Computed values

Task: estimate the HSE result for Al on Hf's site next to Sr on Hf's site in HfO2 [Pca21] (remark: shallow levels aren't counted).
Answer: lowest stable charge -3 e